Computed values

1. K₃SeO₄H in P4̄3m, #215: r²SCAN+D4 lowest optical phonon at the zone centre (negative if imaginary) 60.20 cm⁻¹, mean electronic relative permittivity 2.410, long-wavelength refractive index (mean over directions) 1.552, birefringence (extraordinary less ordinary index) 0.000